Calculated properties

* Al3 Y2 Zn1 in P63/mmc: DFT-PBEsol unit-cell volume 233.2 Å³, number of formula units Z 2
* LaPdSi2 in Cmcm: HISS+SOC volume of the conventional unit cell 310.0 Å³, number of formula units Z 4
* Ca1 Co2 Ga2 in I4/mmm: DFT-PBEsol volume of the conventional unit cell (Z = 2) 160.8 Å³
* MgTiZn in P4/nmm: DFT-PBEsol unit cell volume (Z = 2) 103.4 Å³, volume per atom 17.23 Å³
* As2 Cs1 Mg2 Rb1 in P4mm: PET-OMAD-S (machine-learned potential) unit cell volume 174.9 Å³, number of formula units Z 1
* B6 In1 Sb7 in R3: DFT-HSE06 unit cell volume (hexagonal axes, Z = 3) 829.7 Å³
* B2 Ru3 Ti1 in Pm: DFT-r2SCAN unit cell volume (Z = 7) 478.8 Å³
* Ba1 Mg5 Zn2 in Immm: DFT-r2SCAN volume of the conventional unit cell (Z = 2) 399.7 Å³
* Al2 Si4 W3 in C2: DFT-r2SCAN unit-cell volume (Z = 2) 250.0 Å³, volume per atom 13.89 Å³
* As1 Fr1 Na2 Te4 in I-42m: r2SCAN+D3(BJ) cell volume (Z = 2) 629.5 Å³, volume per atom 39.34 Å³
* WCu in Pm-3m: rev-vdW-DF2 unit cell volume (Z = 1) 27.55 Å³, volume per atom 13.78 Å³
* S4 V5 in I4/m: r2SCAN+rVV10 cell volume V (Z = 2) 250.1 Å³